Computed values

Ba₂CuIn₄Ga₃ (space group P4̄m2) | r2SCAN | Vzz(Ba) -3.73 ×10²¹ V/m² | ηQ(Ba) 0.77 | magnitude of the Ba quadrupole coupling constant 21.3 MHz | highest zero-field quadrupole resonance frequency of the Ba nuclei 11.7 MHz | Vzz(Cu) -2.09 ×10²¹ V/m² | ηQ(Cu) 0.00
monoclinic gallia, Hᵢ-Si_Ga pair | HSE06 | pairing energy for Fermi level at the host's own trapped hole's level (positive if bound) -0.30 eV | pairing energy for EF = Ev + Eg/2 (positive if bound) -0.30 eV | pairing energy for n-type limit, EF = Ec (positive if bound) 0.08 eV | pairing energy for neutral defects (positive if bound) 0.08 eV